[r2SCAN] Sr4Zn2AlSi5 (strontium zinc aluminum silicide) (P-6m2): mean interband ε2 from 800 to 2500 nm = 11
[r2SCAN] NiCu4Au2 intermetallic (I4/mmm): mean interband ε2 from 800 to 2500 nm = 33
[r2SCAN] Pd6Cu5Zn (Cmmm): mean interband ε2 from 800 to 2500 nm = 23
[r2SCAN] Hf2In5 intermetallic (P4/mbm): mean interband ε2 from 800 to 2500 nm = 38
[r2SCAN] CaLaNi2Ge4 (calcium lanthanum nickel germanide) (Amm2): mean interband ε2 from 800 to 2500 nm = 26
[r2SCAN] LaMg2Au2Ge2 (lanthanum magnesium gold germanide) (R-3m): mean interband ε2 from 800 to 2500 nm = 14
[r2SCAN] Zr2NiSi2 (zirconium nickel silicide) (C2/m): mean interband ε2 from 800 to 2500 nm = 28
[r²SCAN+rVV10] Ba4Zn3Bi8 intermetallic (P-4m2): mean interband ε2 from 800 to 2500 nm = 7.9
[r2SCAN] GePtSiY (Cmcm): mean interband ε2 from 800 to 2500 nm = 32
[r2SCAN] Sm4Co3Ga16 intermetallic (P4/mmm): mean interband ε2 from 800 to 2500 nm = 36
[r2SCAN] Mg5WRh6 intermetallic (Immm): mean interband ε2 from 800 to 2500 nm = 36
[r2SCAN] NbPd2 intermetallic (Immm): mean interband ε2 from 800 to 2500 nm = 26
[r2SCAN] IrAu5Zn6 intermetallic (C2/m): mean interband ε2 from 800 to 2500 nm = 51
[r2SCAN] La3Si2O (C2/c): mean interband ε2 from 800 to 2500 nm = 16
[r2SCAN] GdTcRhSi2 (gadolinium technetium rhodium silicide) (I-4m2): mean interband ε2 from 800 to 2500 nm = 21
[r2SCAN] rock-salt ScSe (Fm-3m): mean interband ε2 from 800 to 2500 nm = 2.6